Crystal  Space group  Theory  Result
MnAu2Zn  #225  MACE-MPA-0 (machine-learned potential)  cell volume (Z = 4) 262.7 Å³
WSe3  #130  DFT-PBEsol  unit cell volume (16 atoms) 455.1 Å³; volume per atom 28.45 Å³
orthorhombic BaI2  Pnma  B3LYP  unit-cell volume (12 atoms) 570.5 Å³
GeCrTe3  R-3  r2SCAN+D3(BJ)  unit cell volume (hexagonal axes) 843.6 Å³; number of atoms in the cell 30
Pt3Ge  #140  DFT-PBEsol  unit cell volume 240.4 Å³; number of atoms in the cell 16
Li2HgGeTe4  I-4  r2SCAN+rVV10  unit cell volume (Z = 2) 496.8 Å³; volume per atom 31.05 Å³
Ti3Cu4  #139  PET-OMat-S (machine-learned potential)  unit cell volume (14 atoms) 195.4 Å³
TiTa3O6  P6322  r2SCAN+U  unit-cell volume (20 atoms) 231.0 Å³
RuTaO5  #13  r2SCAN+rVV10  cell volume 311.9 Å³; number of formula units Z 4
Zr3S2SeTe3  #146  r2SCAN+D3(BJ)  unit cell volume (hexagonal axes) 738.5 Å³; number of atoms in the cell 27
NaMgPO4  #82  r2SCAN+rVV10  unit cell volume (Z = 2) 189.1 Å³
ordered ZnGe0.5Si0.5As2  #82  DFT-HSE06  unit cell volume 355.2 Å³; number of atoms in the cell 16; volume per atom 22.20 Å³
GeInSbSe4  #119  DFT-PBE  volume of the unit cell (Z = 2) 368.0 Å³; volume per atom 26.29 Å³
Eu3Rh8B6  #69  DFT-r2SCAN  cell volume V 932.3 Å³; number of formula units Z 4
Ta2Ru4SnGe  P-3m1  DFT-r2SCAN  unit cell volume (8 atoms) 130.5 Å³
Mg3Co5B2  Pbam  DFT-r2SCAN  cell volume V 231.0 Å³; number of atoms in the cell 20
Ge3Si3N8  P-6  PBE+D3  cell volume V 161.5 Å³; number of formula units Z 1
Na2TlPaTe4  #10  r2SCAN+rVV10  unit-cell volume 264.9 Å³; number of atoms in the cell 8
Cd3In2Se6  #156  r2SCAN+rVV10  conventional cell volume 306.1 Å³; number of formula units Z 1; volume per atom 27.83 Å³
KC3O4N3  C2/c  r2SCAN+rVV10  cell volume (44 atoms) 592.7 Å³
ScAgSn2  P4/mmm  DFT-r2SCAN  unit cell volume 86.24 Å³; number of formula units Z 1
Bi2SnS4  #12  r2SCAN+rVV10  cell volume (Z = 4) 714.0 Å³; volume per atom 25.50 Å³
Mg5Ni  #123  MACE-MPA-0 (machine-learned potential)  unit cell volume (Z = 1) 119.0 Å³
MgPdCu  #8  DFT-r2SCAN  unit cell volume 172.3 Å³; number of atoms in the cell 12